{"compound": "Na₂CaP₄O₁₂", "space_group": "P4/nbm", "method": "PBE0", "high-frequency dielectric constant": 2.42, "lowest optical phonon frequency at Γ [cm^-1]": 54, "highest zone-centre vibrational frequency including the LO shift [cm^-1]": 1370}
{"compound": "GaCr₅Se₈", "space_group": "C2/m", "method": "r²SCAN", "ΔE_f [eV per atom]": -0.74}
{"compound": "Fm-3m CeO2(110) on P-4m2 Ga2AsP(100) [zincblende (110)]", "method": "r²SCAN+rVV10 with HSE06 band edges", "valence band offset (CeO₂ relative to Ga₂AsP) [eV]": -2.62, "conduction band offset (CeO₂ relative to Ga₂AsP) [eV]": -0.90}
{"compound": "Cu₂AuAsS₄", "space_group": "I4̄2m", "method": "r²SCAN", "density of states at the Fermi level [per eV per atom]": 0.006}
{"compound": "4H SiC(112̄0) on top of orthorhombic InPO₄(011)", "method": "r²SCAN+rVV10 with HSE06 band edges", "valence band offset (SiC relative to InPO₄) [eV]": 1.90, "conduction band offset (SiC relative to InPO₄) [eV]": 0.52}
{"compound": "Fm-3m ZrO2(111) on P21/m V2O5(001)", "method": "r²SCAN+rVV10", "ideal work of separation (W_sep) [J m-2]": 0.45, "minimum interfacial distance [Å]": 2.35, "interface dipole Δ [eV]": -0.05}
{"compound": "Y₆PdBr₁₀", "space_group": "P1̄", "method": "r²SCAN+rVV10", "conduction-band density-of-states effective mass [m_e]": 0.96, "effective density of states at the conduction band edge at room temperature [cm⁻³]": 2.4e+19, "energy distance from the lowest conduction band to the next [eV]": 0.13, "hole effective mass [m_e]": 1.3, "m_dh* [m_e]": 1.6, "valence band effective density of states N_v at room temperature [cm⁻³]": 5e+19}
{"compound": "MnRu₅Si₄", "space_group": "P4/mmm", "method": "r²SCAN", "manganese 3d density of states at the Fermi energy per eV per manganese atom": 0.43, "ruthenium 4d density of states at the Fermi energy per eV per ruthenium atom": 0.32, "silicon 3p density of states at the Fermi energy per eV per silicon atom": 0.079}
{"compound": "Ni₁₂GeSb₃", "space_group": "P4/mmm", "method": "r²SCAN", "ΔE_f [eV per atom]": -0.12}
{"compound": "CsCdAsO₄", "space_group": "P2₁/m", "method": "r²SCAN", "net magnetic moment μ [μB/atom]": 0.00}
{"compound": "Sr₆TeSe₂S₃", "space_group": "C2/m", "method": "r²SCAN+rVV10 and r²SCAN", "valence-band Fröhlich constant": 2.18, "hole polaron binding energy [meV]": 66, "hole polaron effective mass [m_e]": 1.0, "averaged LO-phonon energy E_LO [meV]": 29}
{"compound": "YS₂", "space_group": "P4/nmm", "method": "r²SCAN", "width of the transparency window above the lowest plasmon [eV]": 0.00, "spectral bandwidth of optical hyperbolicity [eV]": 1.98, "CIE 1976 a,b chroma": 45, "L*": 72, "CIELAB a*": 8, "CIELAB b*": 45}
{"compound": "ML PtTe₂ in contact with Bi(011̄2)", "method": "r²SCAN+rVV10", "unrelaxed work of separation W_sep [J m-2]": 0.399, "out-of-plane spacing between the 2D layer and the electrode [Å]": 3.46, "WF of the contact [eV]": 4.15}
{"compound": "MgO", "space_group": "Fm3̄m", "system": "F-on-O substitution", "method": "HSE06", "remark": "shallow levels aren't counted", "only stable charge state [e]": 1}
{"compound": "Cs₆Ag₂O", "space_group": "P6₃mc", "method": "r²SCAN", "number of electrons in occupied 5p states per Cs atom": 5.9, "Cs 5p-band center vs. E_F (occupied states) [eV]": -10.92, "number of electrons in occupied 4d states per Ag atom": 10, "Ag 4d-band center vs. E_F (occupied states) [eV]": -4.56, "number of electrons in occupied 2p states per O atom": 5.4, "O 2p-band center vs. E_F (occupied states) [eV]": -2.45}
{"compound": "Cs₃K₂AgSb₂", "space_group": "R3̄m", "method": "sX-LDA", "calculated bandgap energy [eV]": 1.05}
{"compound": "Mg₇Au₂In", "space_group": "I4/mmm", "method": "r²SCAN", "V/N [Å^3/atom]": 21.7}
{"compound": "LaMg₁₁Ag", "space_group": "C2/m", "method": "r²SCAN", "V/N [Å^3/atom]": 23.3}
{"compound": "ZnGa2GeN4", "space_group": "Pmn21", "method": "Slack's formula on r²SCAN's elastic constants", "lattice thermal conductivity at room temperature from the Slack model [W m-1 K-1]": 15.5}
{"compound": "YCuSe₂", "space_group": "P2/m", "system": "H at an interstitial site", "method": "r²SCAN with HSE06 band edges", "remark": "further charges may be stable", "0–0 transition energy for electron capture starting from charge state 0 [eV]": 0.84, "Franck-Condon shift d_FC for capture of an electron by a center of charge 0 [eV]": 0.27, "average phonon energy ⟨ħω⟩ for electron trapping at a defect of charge 0 [meV]": 37, "Huang–Rhys factor (lower bound) for electron capture in the 0 charge state": 7.2, "classical barrier for electron capture by multiphonon emission at a center of charge 0 [eV]": 0.30, "free-to-bound emission peak (radiative electron capture, initial q = 0) [eV]": 0.57}
{"compound": "CuNb₁₃O₃₃", "space_group": "C2/m", "system": "vacancy on the O sublattice, site 4i at 0.2 0 0.53", "method": "DD-RSH-CAM", "remark": "further charges may be stable; By its imaginary polar vibration the perfect crystal would distort at 0 K, and these numbers are for the undistorted form", "double donor level (2+/+) above E_v [eV]": 3.02, "double donor level (2+/+) below E_c [eV]": 0.00, "donor level (+/0) above E_v [eV]": 3.02, "donor level (+/0) below E_c [eV]": 0.00}
{"compound": "Ag₉ZnAl₂", "space_group": "P4/mmm", "system": "Cu-on-Ag substitution (site 3 of 4), 1 in 18", "method": "PBEsol", "electronic density of states near the Fermi level (within about 0.4 eV) [states/eV per atom]": 0.290}
{"compound": "Ag2HgSnS4", "space_group": "Pmn21", "method": "r²SCAN + SOC", "remark": "The undoped crystal's own electrons and holes change the coefficient by 10 μV/K or more up to 10¹⁹ per cm³ at 600 K and up to 10¹⁹ at 900 K, and the second set's often at heavier doping and lower temperature too. Those values, of which some even have their sign reversed, hang on the gap, and on giving electrons and holes the same relaxation time. r2SCAN usually makes a gap too narrow. HSE06 gives these bands a gap of 1.04 eV", "Seebeck coefficient S_c of the undoped material at room temperature [uV/K]": -589, "Seebeck coefficient S_c of the undoped material at 600 K [uV/K]": -299, "Seebeck coefficient S_c of the undoped material at 900 K [uV/K]": -204}
{"compound": "ZnIn2Te2S2", "space_group": "P1", "method": "r²SCAN and r²SCAN+rVV10", "largest electro-optic tensor element r_ij [pm/V]": 6.73, "largest EO figure of merit n³r [pm/V]": 142, "largest electro-optic n³r normalised to the permittivity along the field [pm/V]": 13.2}